DFT results

r2SCAN+U gives LiAgNpBr6 (space group P-31c, no. 163) a magnetisation of 0.13 T.
r2SCAN+U gives Rb3Cu2F6 (space group I4/mmm, no. 139) a magnetisation of 0.063 T and a spin polarisation at Fermi level of -100 %.
r²SCAN gives Zr4C2Te (space group R-3m) a magnetisation of 0.033 T and a spin polarisation at Fermi level of 64 %.
r²SCAN gives CoAuTe2 (space group R-3m, no. 166) a magnetisation of 0.006 T and a spin polarisation at Fermi level of 36 %.
r2SCAN+U gives Li5Ni5Co2O12 (space group C2, no. 5) a magnetisation of 0.52 T.
r2SCAN+rVV10 predicts that C2H2Cl2Cu2N3 (space group Pnna) has a magnetisation of 0.082 T.
r2SCAN+U predicts that Li2MnOF3 (space group P4_1, no. 76) has a magnetisation of 0.65 T.
r2SCAN+rVV10 predicts that CsCr3Te5 (space group C2/m, no. 12) has a magnetisation of 0.41 T and a spin polarisation at Fermi level of 91 %.